Calculated properties

Cs2CrO4 (Pnma), (001) surface, ending in Cs over 2 O, from the bulk band edges by r2SCAN -> surface ionization potential 5.54 eV
TiSCl (Pmmn, orthorhombic) by r²SCAN+rVV10 -> theoretical bandgap energy 0.00 eV
C10H15N3O2 (P2/c, monoclinic) by r²SCAN+rVV10 -> EFG tensor eigenvalue Vzz for O 20.6 ×10²¹ V/m², asymmetry parameter of the electric field gradient at O 0.97, abs(CQ) for O 12.8 MHz, highest O NQR frequency 3.39 MHz
PdPtAg (P3m1, trigonal) by r2SCAN -> ratio of absorption cross-section to particle volume for a small sphere suspended in water at wavelengths of 400 to 700 nm 19 μm²/μm³, ratio of absorption cross-section to particle volume for a small sphere suspended in water at wavelengths of 700 to 1350 nm 3.3 μm²/μm³
Sc4CoPd2 (R-3m) by r2SCAN -> EFG tensor eigenvalue Vzz for Co 1.07 ×10²¹ V/m², asymmetry parameter of the electric field gradient at Co 0.20, abs(CQ) for Co 10.9 MHz, highest Co NQR frequency 2.32 MHz, EFG tensor eigenvalue Vzz for Pd -1.92 ×10²¹ V/m², asymmetry parameter of the electric field gradient at Pd 0.07
K3Eu(BO3)2 (Pnnm) by r2SCAN -> convex hull distance ΔE_hull 0.0 meV per atom, energy of cohesion 5.38 eV/atom, density ρ 3.53 g cm⁻³
Co2Pt2Ni3 (C2/m), +2.4% uniaxial strain along [010] by HSE06 (remark: doubtful: it relaxed to a cell whose proportions differ from the given one's by over 8%) -> volume 13.1 Å³/atom
CsNI (C2/m) by r²SCAN+rVV10 -> convex hull distance ΔE_hull 72 meV per atom, energy of cohesion 3.49 eV/atom, density ρ 3.23 g cm⁻³, formation energy per atom including spin-orbit coupling -1.136 eV/atom
BaSeO4 (P2_1/c, monoclinic) by r2SCAN -> avg. Bader vol. (Ba) 23.9 Å^3, avg. Bader vol. (Se) 8.3 Å^3, avg. Bader vol. (O) 16.8 Å^3
GaPSe2S2 (P222, orthorhombic) by HSE06 -> high-frequency dielectric constant ε∞ 4.54, refractive index 2.13, n_max − n_min 0.171, reflectance R (hν < Eg) 0.131, electronic polarizability 20.8 Å³ per formula unit
Sr5Au2Ga (Fmmm), Hg substituting for Ga, 1 in 4 by PBEsol -> mean density of states in a window of roughly ±0.4 eV centred on EF 0.779 states/eV per atom
Ti5Ge4 (Pnma), at 600 K by r2SCAN -> cubic-to-harmonic force ratio in percent at classical thermal displacements 20, percentage contribution of four-phonon processes to the scattering of heat-carrying phonons 7, off-diagonal contribution to lattice thermal conductivity in percent 15
Al0.367In0.633N (P6_3mc, hexagonal), substitutionally disordered alloy by r2SCAN -> formation energy -0.60 eV/atom
CrFe (Cmme, orthorhombic) by r2SCAN -> mean Bader effective charge QB of Cr 0.11 e, mean Bader effective charge QB of Fe -0.11 e
Er2O2S (P-3m1, trigonal), absolute temperature 300 K by r2SCAN -> cubic-to-harmonic force ratio in percent at classical thermal displacements 14, percentage contribution of four-phonon processes to the scattering of heat-carrying phonons 4, off-diagonal contribution to lattice thermal conductivity in percent 1
La2Pt3AlSi4 (P-4m2, tetragonal) by r2SCAN -> shear elastic modulus 57.0 GPa, Young's modulus of elasticity 150 GPa, Poisson's ratio ν 0.32, density ρ 9.05 g cm⁻³, B 139 GPa
PtS2 (R-3m, rhombohedral), p-type conduction by r²SCAN + spin-orbit coupling (remark: The undoped crystal's own electrons and holes change the coefficient by 10 μV/K or more up to 10¹⁹ per cm³ at 900 K, and the second set's often at heavier doping and lower temperature too. Those values, of which some even have their sign reversed, hang on the gap, and on giving electrons and holes the same relaxation time. r2SCAN usually makes a gap too narrow. HSE06 gives these bands a gap of 1.55 eV) -> Seebeck coefficient α for a doping density of 1e+18/cm³ at 900 K -104 μV K⁻¹, Seebeck coefficient α for a doping density of 1e+19/cm³ at 900 K 512 μV K⁻¹, Seebeck coefficient α for a doping density of 1e+20/cm³ at 900 K 370 μV K⁻¹, Seebeck coefficient α for a doping density of 1e+21/cm³ at 900 K 173 μV K⁻¹
TiVFe (Amm2, orthorhombic) by r2SCAN -> volume 13.7 Å³/atom
SrCuGe (P6_3/mmc, hexagonal) by r2SCAN -> room-temperature resistivity 26.4 uOhm cm
Sc3OsO (Cmcm, orthorhombic) by r2SCAN -> mean Bader effective charge QB of Sc 1.45 e, mean Bader effective charge QB of Os -2.82 e, mean Bader effective charge QB of O -1.53 e
CsAgO (I4/mmm), (001) surface, ending in CsAgO over CsAgO, from the bulk band edges by HSE06 -> surface ionization potential 4.45 eV
4H-SiC(0001) covered by Ti3Rh5 by r²SCAN with HSE06 band edges (remark: this method failed its lab check) -> electron barrier height 1.24 eV, hole barrier height 1.90 eV
CaLa3Pt2 (Pmc2_1, orthorhombic) by r2SCAN -> density of states at the Fermi level with spin-orbit coupling 0.87 per eV per atom, cohesive energy Ec including the spin-orbit interaction 4.85 eV/atom
AgCuHfSe3 (Cmcm, orthorhombic), at the lattice parameters of InCuHfSe3 by optB86b-vdW (remark: doubtful: the gap is so narrow that the bands may be crossed or inverted) -> theoretical lowest direct bandgap 0.072 eV
iodine in silver at 500 K by r2SCAN -> free energy of grain boundary segregation -0.677 eV, segregation energy at the most favourable site -0.850 eV, solute misfit volume 17.1 Å^3
AgI3O8 (Pnc2) by r2SCAN -> formation energy -0.27 eV/atom
TiTa4Nb3 (Pmmm, orthorhombic) by r2SCAN -> volume 17.9 Å³/atom
Ta2Se–1L-PtSe2 interface by r²SCAN+rVV10 with HSE06 band edges (remark: this method failed a lab check: a barrier's change between two contacts, against spectra) -> electron barrier height 0.407 eV, hole barrier height 1.334 eV
VW2Al (Ama2, orthorhombic) by r2SCAN -> volume 14.8 Å³/atom
In2Ga2Al3As7 (Cm), Sb substituting for As (site 3 of 4), 1 in 14 by r2SCAN -> theoretical largest Eg near the Fermi energy 0.930 eV, theoretical energy gap between occupied and unoccupied states 0.930 eV
TaMoCuAl8 (Cm, monoclinic), neutral Cu on the Al site (CuAl) (next to 8 Al, 1 Mo and 3 Ta), 33-atom cell, μi = μi(pure element) by r²SCAN+SOC (remark: doubtful: it includes the strain energy of another functional's geometry) -> formation enthalpy 0.54 eV
Ta5VSb2 (P-4m2, tetragonal) by r2SCAN (remark: metallic, and in good metals electrons carry most of the heat) -> Pugh's ductility index (B/G) 2.18, speed of longitudinal sound waves 4.75 km/s, sound velocity vT (shear mode) 2.53 km/s, mean sound speed 2.83 km/s, Debye temperature 322 K, theoretical minimum κL 0.80 W m⁻¹ K⁻¹